Cu2Au5Si in Cmcm
functional: r2SCAN
real part ε_1 of the complex permittivity for 633 nm light: -15
imaginary permittivity ε″ at 633 nm: 16

Y2ScPd9 in P4/mmm
functional: r2SCAN
real part ε_1 of the complex permittivity for 633 nm light: 20
imaginary permittivity ε″ at 633 nm: 16

LaRh2Ir intermetallic in #166
functional: r2SCAN
real part ε_1 of the complex permittivity for 633 nm light: -8.6
imaginary permittivity ε″ at 633 nm: 28

ZrNi4In intermetallic in #216
functional: r2SCAN
real part ε_1 of the complex permittivity for 633 nm light: -2.0
imaginary permittivity ε″ at 633 nm: 16

Sc2Ni2Rh4C (scandium nickel rhodium carbide) in #139
functional: r2SCAN
real part ε_1 of the complex permittivity for 633 nm light: 3.4
imaginary permittivity ε″ at 633 nm: 28

SrIrCu3 in Cmcm
functional: r2SCAN
real part ε_1 of the complex permittivity for 633 nm light: -2.0
imaginary permittivity ε″ at 633 nm: 17

Hf5S8 (hafnium sulfide) in #166
functional: r2SCAN
real part ε_1 of the complex permittivity for 633 nm light: -0.76
imaginary permittivity ε″ at 633 nm: 3.6

Pd5AuP2 (palladium gold phosphide) in #71
functional: r2SCAN
real part ε_1 of the complex permittivity for 633 nm light: -7.9
imaginary permittivity ε″ at 633 nm: 14

Zr5Ni in P4/mmm
functional: r2SCAN
real part ε_1 of the complex permittivity for 633 nm light: -5.9
imaginary permittivity ε″ at 633 nm: 19

BaRh2GeAs in #107
functional: r2SCAN
real part ε_1 of the complex permittivity for 633 nm light: 2.3
imaginary permittivity ε″ at 633 nm: 16

La2CoB10 (lanthanum cobalt boride) in #55
functional: r2SCAN
real part ε_1 of the complex permittivity for 633 nm light: 7.8
imaginary permittivity ε″ at 633 nm: 12

VMoSe2S2 in #187
functional: r2SCAN+rVV10
real part ε_1 of the complex permittivity for 633 nm light: 19
imaginary permittivity ε″ at 633 nm: 11